* orthorhombic Sn2Y3Ca3 (Pmmm): PBE conventional cell volume 241.7 Å³, number of atoms in the cell 8
* orthorhombic AlTi4C2O (Amm2): r²SCAN conventional cell volume 189.6 Å³, number of formula units Z 2, volume per atom 11.85 Å³
* orthorhombic ordered HgCl1.5I0.5 (Pmm2): r²SCAN+D3(BJ) conventional cell volume (6 atoms) 179.2 Å³, volume per atom 29.87 Å³
* cobaltoblödite (Na2Co(SO4)2·4H2O): r²SCAN+U conventional cell volume (50 atoms) 490.5 Å³, volume per atom 9.810 Å³
* 3C-SiC (F-43m): SevenNet-l3i5 (machine-learned potential) conventional cell volume 84.03 Å³, number of atoms in the cell 8
* monoclinic Au4Tl2KRbTe4 (C2/m): SevenNet-l3i5 (machine-learned potential) conventional cell volume 795.9 Å³, number of formula units Z 2
* cubic CaGeTe2 (Fd-3m): PBEsol conventional cell volume 1838 Å³, number of atoms in the cell 64
* monoclinic MoHg2Te2O8 (C2/c): HSE06 conventional cell volume (52 atoms) 1294 Å³
* CaRh3SiGe (P-6m2): HSE06 conventional cell volume 98.93 Å³, number of formula units Z 1
* V6Mn2Al (C2/m): r²SCAN conventional cell volume 238.9 Å³, number of atoms in the cell 18, volume per atom 13.27 Å³
* orthorhombic Ti3HfN2 (Amm2): r²SCAN conventional cell volume 156.9 Å³, number of formula units Z 2, volume per atom 13.08 Å³
* La2PdPtIn2Ga4 (C222): r²SCAN conventional cell volume (20 atoms) 419.4 Å³
* monoclinic Al6PAs5 (C2): r²SCAN conventional cell volume (24 atoms) 539.3 Å³, volume per atom 22.47 Å³
* tetragonal Zn2Hg2Ag3 (I4/mmm): r²SCAN conventional cell volume 249.9 Å³, number of atoms in the cell 14
* Hf3B4As (P-6m2): r²SCAN conventional cell volume 96.16 Å³, number of formula units Z 1, volume per atom 12.02 Å³
* monoclinic Pt2Pd3Mo2 (C2/m): r²SCAN conventional cell volume 210.4 Å³, number of formula units Z 2
* cubic SnAu (Fm-3m): HISS conventional cell volume 184.0 Å³, number of formula units Z 4
* Cs2CdFe3F12 (C2/m): r²SCAN+U conventional cell volume 600.8 Å³, number of formula units Z 2
* tetragonal Cd5Se4S (I-4m2): r²SCAN conventional cell volume 562.2 Å³, number of formula units Z 2, volume per atom 28.11 Å³
* DyAlGe (Cmcm): r²SCAN conventional cell volume 240.8 Å³, number of atoms in the cell 12
* monoclinic Ni2Sc2Si (C2/c): MACE-MPA-0 (machine-learned potential) conventional cell volume 307.5 Å³, number of formula units Z 4, volume per atom 15.38 Å³
* hexagonal AgPt (P-6m2): LDA conventional cell volume (Z = 1) 30.48 Å³, volume per atom 15.24 Å³
* ZrTi3C2 (Pm): r²SCAN+SOC conventional cell volume 85.34 Å³, number of formula units Z 1
* BaCuP (P63/mmc): r²SCAN+rVV10 conventional cell volume (6 atoms) 137.9 Å³